Computed values

compound; space group; method; calculated gap between occupied and unoccupied bands at the sampled k-points (may overestimate the band gap, reported as 0 below 0.1 eV) [eV]
Zn3Gd2Be3Sb3; #189; PBE+U; 0.00